triclinic Ag$_{4}$Ta$_{2}$AsPO$_{12}$ [P1, triclinic] was studied in r²SCAN, where its cell volume equals 280.6 Å³ and its number of atoms in the cell equals 20.
Rh5Ni [P4/mmm] was studied in r²SCAN, where its volume of the conventional unit cell equals 79.23 Å³, its number of atoms in the cell equals 6 and its volume per atom equals 13.20 Å³.
Within HSE, tetragonal VBO$_{4}$ [I$\bar{4}$, tetragonal] is found to have a cell volume (Z = 2) of 175.1 Å³.
Cd2Zn2SeTe3 [Pmm2] was studied in PET-OMat-S (machine-learned potential), where its cell volume equals 249.6 Å³ and its number of formula units Z equals 1.